First-principles data

According to r2SCAN, hexagonal Y<sub>4</sub>N<sub>3</sub>S [P6<sub>3</sub>/mmc, hexagonal] has an energy above hull of 7 meV/atom, a cohesive energy of 6.26 eV/atom, a states at Fermi level of 0.16 per eV per atom, an unenhanced Sommerfeld coefficient of 2.96 mJ/(mol K²) and a density of 5.50 g/cm³. At the r2SCAN level, tetragonal BaNi<sub>4</sub>Au<sub>8</sub> [I4/mmm, tetragonal] shows an energy above hull of 114 meV/atom, a cohesive energy of 3.81 eV/atom, a states at Fermi level of 0.54 per eV per atom, an unenhanced Sommerfeld coefficient of 16.4 mJ/(mol K²), a density of 14.55 g/cm³ and a formation energy with spin-orbit coupling of -0.120 eV/atom. According to r2SCAN, Au2Zn7 [P-3m1] has an energy above hull of 91 meV/atom, a cohesive energy of 1.97 eV/atom, a states at Fermi level of 0.20 per eV per atom, an unenhanced Sommerfeld coefficient of 4.14 mJ/(mol K²), a density of 10.63 g/cm³ and a formation energy with spin-orbit coupling of -0.079 eV/atom. According to r2SCAN, hexagonal Ho<sub>5</sub>Pt<sub>3</sub> [P6<sub>3</sub>/mcm, hexagonal] (remark: 4f levels left out) has an energy above hull of 34 meV/atom, a states at Fermi level of 0.83 per eV per atom, an unenhanced Sommerfeld coefficient of 15.60 mJ/(mol K²), a density of 12.69 g/cm³ and a formation energy with spin-orbit coupling of -1.116 eV/atom. According to r2SCAN, orthorhombic Mg<sub>3</sub>Ag<sub>2</sub>Zn<sub>9</sub> [Immm, orthorhombic] has an energy above hull of 92 meV/atom, a cohesive energy of 1.76 eV/atom, a states at Fermi level of 0.29 per eV per atom, an unenhanced Sommerfeld coefficient of 9.7 mJ/(mol K²) and a density of 6.20 g/cm³. At the r2SCAN level, tetragonal Ti<sub>4</sub>MoRu<sub>3</sub> [P4/mmm, tetragonal] shows an energy above hull of 32 meV/atom, a cohesive energy of 6.05 eV/atom, a states at Fermi level of 0.57 per eV per atom, an unenhanced Sommerfeld coefficient of 10.72 mJ/(mol K²) and a density of 8.32 g/cm³. At the r2SCAN level, tetragonal Ca<sub>2</sub>Sc<sub>2</sub>Sn<sub>2</sub>O [I4/mmm, tetragonal] shows an energy above hull of 0.0 meV/atom, a cohesive energy of 4.64 eV/atom, a states at Fermi level of 0.10 per eV per atom, an unenhanced Sommerfeld coefficient of 1.61 mJ/(mol K²), a density of 4.35 g/cm³ and a formation energy with spin-orbit coupling of -1.555 eV/atom. At the r²SCAN+rVV10 level, rhombohedral BaCaIrGa [R3m, rhombohedral] shows an energy above hull of 61 meV/atom, a cohesive energy of 4.22 eV/atom, a states at Fermi level of 0.60 per eV per atom, an unenhanced Sommerfeld coefficient of 5.68 mJ/(mol K²), a density of 5.71 g/cm³ and a formation energy with spin-orbit coupling of -0.446 eV/atom. At the r2SCAN level, tetragonal Ca<sub>2</sub>Au<sub>4</sub>ZnGa<sub>3</sub> [P-4m2, tetragonal] shows an energy above hull of 2 meV/atom, a cohesive energy of 3.38 eV/atom, a states at Fermi level of 0.44 per eV per atom, an unenhanced Sommerfeld coefficient of 10.4 mJ/(mol K²), a density of 9.39 g/cm³ and a formation energy with spin-orbit coupling of -0.610 eV/atom. According to r²SCAN+U, CoPa4O10 [I4/m] has an energy above hull of 90 meV/atom, a states at Fermi level of 0.45 per eV per atom, an unenhanced Sommerfeld coefficient of 15.8 mJ/(mol K²), a density of 9.85 g/cm³ and a formation energy with spin-orbit coupling of -3.624 eV/atom. At the r²SCAN+rVV10 level, monoclinic Ba<sub>6</sub>SnO<sub>2</sub> [C2/m, monoclinic] shows an energy above hull of 110 meV/atom, a cohesive energy of 3.95 eV/atom, a states at Fermi level of 0.38 per eV per atom, an unenhanced Sommerfeld coefficient of 7.92 mJ/(mol K²), a density of 4.39 g/cm³ and a formation energy with spin-orbit coupling of -1.451 eV/atom. According to r2SCAN, W2MnB2 [P4/mbm] has an energy above hull of 0.0 meV/atom, a cohesive energy of 6.74 eV/atom, a states at Fermi level of 0.33 per eV per atom, an unenhanced Sommerfeld coefficient of 3.85 mJ/(mol K²), a density of 13.91 g/cm³ and a formation energy with spin-orbit coupling of -0.413 eV/atom. At the r2SCAN level, rhombohedral YPt<sub>4</sub>Al<sub>3</sub> [R-3m, rhombohedral] shows an energy above hull of 43 meV/atom, a cohesive energy of 5.88 eV/atom, a states at Fermi level of 0.22 per eV per atom, an unenhanced Sommerfeld coefficient of 4.08 mJ/(mol K²), a density of 11.75 g/cm³ and a formation energy with spin-orbit coupling of -1.148 eV/atom. At the r2SCAN level, rhombohedral CaLa<sub>2</sub>Y<sub>4</sub> [R-3m, rhombohedral] shows an energy above hull of 43 meV/atom, a cohesive energy of 3.73 eV/atom, a states at Fermi level of 0.85 per eV per atom, an unenhanced Sommerfeld coefficient of 13.93 mJ/(mol K²) and a density of 4.44 g/cm³. At the r2SCAN level, Ni2CuAuN [P4/mmm] shows an energy above hull of 18 meV/atom, a cohesive energy of 4.31 eV/atom, a states at Fermi level of 0.49 per eV per atom, an unenhanced Sommerfeld coefficient of 5.80 mJ/(mol K²), a density of 11.61 g/cm³ and a formation energy with spin-orbit coupling of -0.027 eV/atom. According to r2SCAN, orthorhombic Sc<sub>7</sub>Rh<sub>2</sub>Bi<sub>2</sub> [Imm2, orthorhombic] has an energy above hull of 87 meV/atom, a cohesive energy of 4.64 eV/atom, a states at Fermi level of 0.69 per eV per atom, an unenhanced Sommerfeld coefficient of 17.9 mJ/(mol K²), a density of 6.20 g/cm³ and a formation energy with spin-orbit coupling of -0.659 eV/atom. At the r2SCAN level, Pd5AuBi2 [Pmma] shows an energy above hull of 24 meV/atom, a cohesive energy of 3.77 eV/atom, a states at Fermi level of 0.37 per eV per atom, an unenhanced Sommerfeld coefficient of 7.04 mJ/(mol K²), a density of 13.35 g/cm³ and a formation energy with spin-orbit coupling of -0.145 eV/atom. According to r2SCAN, cubic Sc<sub>4</sub>P<sub>3</sub>S [Pm-3m, cubic] has an energy above hull of 4 meV/atom, a cohesive energy of 5.51 eV/atom, a states at Fermi level of 0.22 per eV per atom, an unenhanced Sommerfeld coefficient of 4.08 mJ/(mol K²) and a density of 3.42 g/cm³. At the r2SCAN level, hexagonal ScIrZn [P-62m, hexagonal] shows an energy above hull of 96 meV/atom, a cohesive energy of 4.93 eV/atom, a states at Fermi level of 0.60 per eV per atom, an unenhanced Sommerfeld coefficient of 4.23 mJ/(mol K²), a density of 10.25 g/cm³ and a formation energy with spin-orbit coupling of -0.708 eV/atom. At the r²SCAN+rVV10 level, orthorhombic BaZnAs<sub>2</sub> [Cmcm, orthorhombic] shows an energy above hull of 89 meV/atom, a cohesive energy of 3.32 eV/atom, a states at Fermi level of 0.24 per eV per atom, an unenhanced Sommerfeld coefficient of 2.24 mJ/(mol K²) and a density of 6.08 g/cm³. At the r²SCAN+rVV10 level, monoclinic Ba<sub>6</sub>RhS<sub>2</sub>Cl<sub>3</sub> [C2/m, monoclinic] shows an energy above hull of 32 meV/atom, a cohesive energy of 4.42 eV/atom, a states at Fermi level of 0.71 per eV per atom, an unenhanced Sommerfeld coefficient of 19.9 mJ/(mol K²) and a density of 4.66 g/cm³. According to r2SCAN, FeNiSb4 [P2/m] has an energy above hull of 41 meV/atom, a cohesive energy of 3.31 eV/atom, a states at Fermi level of 0.24 per eV per atom, an unenhanced Sommerfeld coefficient of 3.30 mJ/(mol K²), a density of 8.00 g/cm³ and a formation energy with spin-orbit coupling of -0.056 eV/atom. When Fe0.5Ni0.5Sb2 (alloy, loellingite, Pnnm) is measured, the density is 8.12 g/cm³. According to r2SCAN, trigonal CaEuZn<sub>2</sub>Ge<sub>2</sub> [P-3m1, trigonal] has an energy above hull of 1 meV/atom, a cohesive energy of 3.14 eV/atom, a states at Fermi level of 0.26 per eV per atom, an unenhanced Sommerfeld coefficient of 3.60 mJ/(mol K²) and a density of 5.84 g/cm³. At the r2SCAN level, FeAu5 [P-62m] shows an energy above hull of 64 meV/atom, a cohesive energy of 3.57 eV/atom, a states at Fermi level of 0.38 per eV per atom, an unenhanced Sommerfeld coefficient of 5.34 mJ/(mol K²), a density of 17.07 g/cm³ and a formation energy with spin-orbit coupling of 0.052 eV/atom. At the r2SCAN level, cubic PtIr<sub>5</sub>S<sub>8</sub> [F-43m, cubic] shows an energy above hull of 121 meV/atom, a cohesive energy of 5.02 eV/atom, a states at Fermi level of 0.61 per eV per atom, an unenhanced Sommerfeld coefficient of 20.3 mJ/(mol K²), a density of 9.79 g/cm³ and a formation energy with spin-orbit coupling of -0.376 eV/atom. According to r2SCAN, orthorhombic La<sub>3</sub>Al<sub>2</sub>Si<sub>3</sub> [Cmcm, orthorhombic] has an energy above hull of 89 meV/atom, a cohesive energy of 4.79 eV/atom, a states at Fermi level of 0.42 per eV per atom, an unenhanced Sommerfeld coefficient of 7.92 mJ/(mol K²) and a density of 4.77 g/cm³. At the r2SCAN level, tetragonal Ti<sub>4</sub>RuAg [P4/mmm, tetragonal] shows an energy above hull of 15 meV/atom, a cohesive energy of 4.94 eV/atom, a states at Fermi level of 0.47 per eV per atom, an unenhanced Sommerfeld coefficient of 6.66 mJ/(mol K²) and a density of 6.84 g/cm³. According to r2SCAN, rhombohedral Ti<sub>13</sub>Co<sub>8</sub>Al<sub>9</sub> [R3m, rhombohedral] has an energy above hull of 0.0 meV/atom, a cohesive energy of 4.86 eV/atom, a states at Fermi level of 0.31 per eV per atom, an unenhanced Sommerfeld coefficient of 21.6 mJ/(mol K²) and a density of 5.25 g/cm³. According to r2SCAN, ScGa6Al [P4/mmm] has an energy above hull of 101 meV/atom, a cohesive energy of 3.24 eV/atom, a states at Fermi level of 0.38 per eV per atom, an unenhanced Sommerfeld coefficient of 7.12 mJ/(mol K²) and a density of 5.95 g/cm³. At the r2SCAN level, orthorhombic Y<sub>2</sub>Co<sub>3</sub> [Cmce, orthorhombic] shows an energy above hull of 13 meV/atom, a cohesive energy of 4.60 eV/atom, a states at Fermi level of 0.68 per eV per atom, an unenhanced Sommerfeld coefficient of 8.00 mJ/(mol K²) and a density of 6.52 g/cm³. According to r2SCAN, hexagonal CoNi<sub>5</sub> [P-6m2, hexagonal] has an energy above hull of 34 meV/atom, a cohesive energy of 4.64 eV/atom, a states at Fermi level of 1.21 per eV per atom, an unenhanced Sommerfeld coefficient of 17.16 mJ/(mol K²) and a density of 9.23 g/cm³. According to r2SCAN, monoclinic SrCuNpSe<sub>4</sub> [P2<sub>1</sub>/m, monoclinic] has an energy above hull of 21 meV/atom, a cohesive energy of 4.32 eV/atom, a states at Fermi level of 0.40 per eV per atom, an unenhanced Sommerfeld coefficient of 6.65 mJ/(mol K²), a density of 6.77 g/cm³ and a formation energy with spin-orbit coupling of -1.421 eV/atom.